MgNi2P2 (space group I4/mmm) was studied in PET-OMat-S (machine-learned potential), where its cell volume V equals 133.9 Å³ and its number of formula units Z equals 2. orthorhombic CdF2·2H2O (space group C222_1) was studied in r2SCAN+rVV10, where its cell volume V equals 324.7 Å³ and its number of atoms in the cell equals 36. Within PET-OMAD-S (machine-learned potential), D022 NbAl3 (space group I4/mmm) is found to have a cell volume V (Z = 2) of 125.2 Å³ and a volume per atom of 15.66 Å³. tetragonal Ni2ThSi2 (space group P4/nmm) was studied in r2SCAN, where its cell volume V equals 156.1 Å³ and its number of formula units Z equals 2. Within PET-MAD-S 1.6 (machine-learned potential), trigonal YLiSeTe (space group P3m1) is found to have a cell volume V (Z = 1) of 113.6 Å³. rhombohedral TiAgS2 (space group R3m) was studied in revPBE, where its cell volume V (hexagonal axes, 12 atoms) equals 219.7 Å³. tetragonal PdMn2Ge (space group P4/mmm) was studied in r2SCAN+rVV10, where its cell volume V equals 59.37 Å³ and its number of atoms in the cell equals 4. Within r2SCAN, rhombohedral IrKF6 (space group R-3) is found to have a cell volume V (hexagonal axes, 24 atoms) of 349.9 Å³.